Compound & Symmetry & System & Theory & Remark & Result \\
\hline
I4/mmm Ca2ZnN2(001) on P41212 SiO2(001) & - & - & r²SCAN+rVV10 & - & shortest nearest-neighbor distance across the interface 1.72 angstrom; interfacial dipole shift -4.62 eV \\
C₁₂H₁₂Ho₂N₂O₁₆ & No. 2 & - & r²SCAN+rVV10 & - & EFG Vzz (N) -7.92 ×10²¹ V/m²; electric field gradient asymmetry η at the nitrogen nucleus 0.08; size of the N NMR quadrupolar coupling CQ 3.92 MHz; highest pure quadrupole resonance frequency of nitrogen 3.01 MHz \\
Mg3ZnS4 & Pmn21 & temperature: 300, mass of: Zn, mass: 24.3 & Boltzmann equation in r²SCAN+rVV10, with Zn's mass set to 24.3 & - & wave-like tunneling fraction of the lattice thermal conductivity at room temperature from the Boltzmann transport equation in r2SCAN with the mass of one element altered 1.62 %; 4-phonon to total scattering rate ratio τ_4ph⁻¹/τ_tot⁻¹ for heat-carrying modes with one element's mass rescaled (phonon BTE, r2SCAN, 300 K) 13.8 %; phonon mean free path at 50% cumulative lattice thermal conductivity at room temperature (BTE, r2SCAN, one element's mass changed) 78.1 nm; a-axis lattice thermal conductivity κ_lat at room temperature with mass substitution on one element (r2SCAN, phonon BTE) 26.58 W/m·K; b-axis lattice thermal conductivity at room temperature (BTE, r2SCAN) with the atomic mass of one element changed 25.79 W/m·K; c-axis lattice thermal conductivity at room temperature from the Boltzmann transport equation in r2SCAN with the atomic mass of one element altered 26.10 W/m·K \\
CsCl-type rhodium aluminide & - & - & SCAN & - & mean atomic volume 12.9 Å3/atom \\
Pb₇Pd₅ & No. 107 & in the Pd₅Sn₇ lattice & r²SCAN & - & lowest Γ-point phonon frequency excluding acoustic modes (imaginary reported as negative) 36.69 1/cm \\
Ba4Ru3TaO12 & R-3m & - & r²SCAN & - & conduction-band effective mass parallel to the ab plane 4.5 mₑ \\
C₁₆H₁₅NOS & No. 1 & - & r²SCAN+rVV10 & - & ΔEf -0.04 eV per atom \\
VB(001) contact on Bi₁₂SiO₂₀(110) & - & - & r²SCAN+rVV10 with HSE06 band edges & this method failed a lab check: a barrier's change between two metals on one substrate & p-type Schottky barrier height 2.69 eV \\
AlRuFeV & No. 216 & - & HSE06 + spin-orbit coupling & - & intrinsic charge-carrier density (ni, 600 K) 6.2e+16 cm⁻³; intrinsic charge-carrier density (ni, 900 K) 1.4e+18 cm⁻³ \\
NaLi2AsO4 & Pmn21 & at 600 K & r²SCAN & - & grain-interior phonon thermal conductivity parallel to a at 100 nm grain size 3.4 W/m·K; κL ∥ b (within one 100 nm grain) 1.9 W/m·K; single-grain lattice thermal conductivity κl (c axis, 100 nm grain) 2.3 W/m·K \\
Li₆NBrCl₂ & No. 12 & - & r²SCAN & - & calculated minimum direct band gap 3.04 eV \\
SnSrS₃ & No. 62 & free carriers (electrons) & r²SCAN + spin-orbit coupling & The undoped crystal's own electrons and holes change the coefficient by 10 μV/K or more up to 10¹⁸ per cm³ at 900 K, and the second set's often at heavier doping and lower temperature too. Those values hang on the gap, and on giving electrons and holes the same relaxation time. r2SCAN usually makes a gap too narrow. HSE06 gives these bands a gap of 1.61 eV & maximum power factor divided by relaxation time at room temperature 9.2 ×10¹⁰ W/(m K² s); maximum power factor divided by relaxation time at 600 K 21 ×10¹⁰ W/(m K² s); maximum power factor divided by relaxation time at 900 K 32 ×10¹⁰ W/(m K² s) \\
Ba2ZrMoO6 & P4/mmm & - & r²SCAN+U & - & bulk modulus 168 GPa \\
Ti₃O₃N₂ & No. 63 & vacancy on the N sublattice, reservoirs: phases into which the host would decompose & r²SCAN with HSE06 band edges & further charges may be stable & ΔEf(q = +3) with the Fermi energy at the VBM -3.62 eV; ΔEf(q = +2) with the Fermi energy at the VBM -1.69 eV; ΔEf(q = +1) with the Fermi energy at the VBM 0.23 eV \\
AgCd2GaS4 & I-42m & Yb on Cd's site & r²SCAN with HSE06 band edges & - & zero-phonon line for electron capture in charge state +1 1.06 eV; reorganization energy for electron capture by the q = +1 defect 0.16 eV; emission peak energy for radiative electron capture in charge state +1 0.90 eV; PL band width W(300 K) for electron capture by the +1 state 0.21 eV \\
tungsten ditelluride & No. 31 & - & optB88-vdW & - & net magnetic moment μ 0.00 μB/atom \\
NiBa₂AsN & No. 123 & - & r²SCAN & - & net magnetic moment μ 0.03 μB/atom \\
ZrSc₃Na₃Se₈ & No. 166 & - & r²SCAN & - & calculated VBM–CBM gap 1.35 eV \\
CuPd₆Cr & No. 123 & - & r²SCAN & - & mean atomic volume 14.4 Å3/atom \\
Tc₃InCu₃YO₁₂ & No. 148 & - & r²SCAN+U & - & mean atomic volume 10.9 Å3/atom \\
AuAg₂K₂ & No. 71 & - & r²SCAN & - & Ag 4d contribution to N(EF) in states per eV per Ag atom 0.017; Au 5d contribution to N(EF) in states per eV per Au atom 0.034 \\
Mn₅HgCl₁₂ & No. 12 & - & HSE06 & - & maximum magnitude of the atomic-sphere moment μ(Mn) 4.52 Bohr magnetons \\
Al₄Pd₃Mn & No. 123 & - & r²SCAN & - & shear modulus of elasticity 59.6 GPa; Young's modulus of elasticity 157 GPa; Poisson's coefficient ν 0.32; density ρ 7.06 g cm⁻³; K 143 GPa; A^U 2.1 \\
C₁₈H₄₈Si₄Sn & No. 146 & - & r²SCAN+rVV10 & - & convex hull distance ΔE_hull 82 meV/atom; cohesive energy per atom 4.03 eV per atom; density ρ 1.26 g cm⁻³; E_form (SOC) -0.172 eV per atom \\